Simulation summary

MgMo2N3 (R-3m) was studied in r2SCAN, where its enthalpy of formation equals -0.80 eV atom⁻¹.